DFT results

HSE06+SOC gives Ca3Cu2Zn2P4 (P-3m1) an intrinsic S at 600 K of 253 uV/K and an intrinsic S at 900 K of 168 uV/K.

r²SCAN+SOC gives Ba1 Mg1 Si1 (Pnma, no. 62) (remark: The undoped crystal's own electrons and holes change the coefficient by 10 μV/K or more up to 10¹⁸ per cm³ at 300 K, up to 10¹⁹ at 600 K and up to 10²⁰ at 900 K, and the second set's often at heavier doping and lower temperature too. Those values hang on the gap, and on giving electrons and holes the same relaxation time. r2SCAN usually makes a gap too narrow. HSE06 gives these bands a gap of 0.37 eV) an a-axis Seebeck coefficient α_a (undoped, T = 300 K) of 182 uV/K, an a-axis Seebeck coefficient α_a (undoped, T = 600 K) of 109 uV/K, an a-axis Seebeck coefficient α_a (undoped, T = 900 K) of 70 uV/K, a Seebeck coefficient along b at zero doping and T = 600 K of -62 uV/K and a Seebeck coefficient along b at zero doping and T = 900 K of -55 uV/K.

r²SCAN+SOC gives As1 Cu1 Ge1 Zr1 (P4/nmm, no. 129) (remark: The undoped crystal's own electrons and holes change the coefficient by 10 μV/K or more up to 10²¹ per cm³ at 300 K, up to 10²¹ at 600 K and up to 10²¹ at 900 K, and the second set's often at heavier doping and lower temperature too. Those values, of which some even have their sign reversed, hang on the overlap, and on giving electrons and holes the same relaxation time. r2SCAN can close a real gap) an intrinsic S at 600 K of -16 uV/K and an intrinsic S at 900 K of -17 uV/K.

r²SCAN+SOC predicts that CdZnSe2 (I-42d) has an intrinsic S at 900 K of -521 uV/K.

r²SCAN+SOC predicts that MgHgS2 (P3m1) (remark: The undoped crystal's own electrons and holes change the coefficient by 10 μV/K or more up to 10¹⁸ per cm³ at 900 K, and the second set's often at heavier doping and lower temperature too. Those values hang on the gap, and on giving electrons and holes the same relaxation time. r2SCAN usually makes a gap too narrow. HSE06 gives these bands a gap of 1.72 eV) has an a-axis Seebeck coefficient α_a (undoped, T = 600 K) of -636 uV/K, an a-axis Seebeck coefficient α_a (undoped, T = 900 K) of -395 uV/K, a Seebeck coefficient along c at zero doping and T = 600 K of -922 uV/K and a Seebeck coefficient along c at zero doping and T = 900 K of -636 uV/K.

HSE06+SOC gives Ag2 Cd1 Si1 Te4 (I-42m, no. 121) an intrinsic S at 600 K of -486 uV/K and an intrinsic S at 900 K of -321 uV/K.

r²SCAN+SOC gives Ba2 Bi2 S1 Sr2 (I4/mmm, no. 139) (remark: The undoped crystal's own electrons and holes change the coefficient by 10 μV/K or more up to 10¹⁸ per cm³ at 600 K and up to 10¹⁹ at 900 K, and the second set's often at heavier doping and lower temperature too. Those values hang on the gap, and on giving electrons and holes the same relaxation time. r2SCAN usually makes a gap too narrow) an a-axis Seebeck coefficient α_a (undoped, T = 300 K) of -287 uV/K, an a-axis Seebeck coefficient α_a (undoped, T = 600 K) of -118 uV/K, an a-axis Seebeck coefficient α_a (undoped, T = 900 K) of -86 uV/K, a Seebeck coefficient along c at zero doping and T = 300 K of 554 uV/K, a Seebeck coefficient along c at zero doping and T = 600 K of 253 uV/K and a Seebeck coefficient along c at zero doping and T = 900 K of 175 uV/K.

r²SCAN+SOC gives Ge3 Si13 (P1, no. 1) (remark: The undoped crystal's own electrons and holes change the coefficient by 10 μV/K or more up to 10¹⁹ per cm³ at 900 K, and the second set's often at heavier doping and lower temperature too. Those values hang on the gap, and on giving electrons and holes the same relaxation time. r2SCAN usually makes a gap too narrow. HSE06 gives these bands a gap of 1.07 eV) an intrinsic S at 600 K of -74 uV/K and an intrinsic S at 900 K of -15 uV/K.

r²SCAN+SOC gives 3R-molybdenum(IV) telluride (R3m, no. 160) (remark: The undoped crystal's own electrons and holes change the coefficient by 10 μV/K or more up to 10¹⁹ per cm³ at 900 K, and the second set's often at heavier doping and lower temperature too. Those values hang on the gap, and on giving electrons and holes the same relaxation time. r2SCAN usually makes a gap too narrow. HSE06 gives these bands a gap of 1.18 eV) an a-axis Seebeck coefficient α_a (undoped, T = 600 K) of -156 uV/K, an a-axis Seebeck coefficient α_a (undoped, T = 900 K) of -55 uV/K, a Seebeck coefficient along c at zero doping and T = 600 K of -525 uV/K and a Seebeck coefficient along c at zero doping and T = 900 K of -431 uV/K.

HSE06+SOC predicts that Ca2 Ge1 Pd2 (Fdd2, no. 43) has an intrinsic S at room temperature of -21 uV/K, an intrinsic S at 600 K of -15 uV/K and an intrinsic S at 900 K of -5 uV/K.

r²SCAN+SOC predicts that KCuHfS3 (Cmcm) (remark: The undoped crystal's own electrons and holes change the coefficient by 10 μV/K or more up to 10¹⁸ per cm³ at 900 K, and the second set's often at heavier doping and lower temperature too. Those values hang on the gap, and on giving electrons and holes the same relaxation time. r2SCAN usually makes a gap too narrow. HSE06 gives these bands a gap of 1.64 eV) has an a-axis Seebeck coefficient α_a (undoped, T = 600 K) of -164 uV/K, an a-axis Seebeck coefficient α_a (undoped, T = 900 K) of -156 uV/K, a Seebeck coefficient along b at zero doping and T = 600 K of -268 uV/K, a Seebeck coefficient along b at zero doping and T = 900 K of -150 uV/K, a Seebeck coefficient along c at zero doping and T = 600 K of 740 uV/K and a Seebeck coefficient along c at zero doping and T = 900 K of 569 uV/K.

r²SCAN+SOC predicts that trigonal tellurium (P3_121, no. 152) (remark: The undoped crystal's own electrons and holes change the coefficient by 10 μV/K or more up to 10¹⁸ per cm³ at 300 K, up to 10¹⁹ at 600 K and up to 10²⁰ at 900 K, and the second set's often at heavier doping and lower temperature too. Those values hang on the gap, and on giving electrons and holes the same relaxation time. r2SCAN usually makes a gap too narrow. HSE06 gives these bands a gap of 0.37 eV) has an intrinsic S at room temperature of -92 uV/K, an intrinsic S at 600 K of -3 uV/K and an intrinsic S at 900 K of 60 uV/K.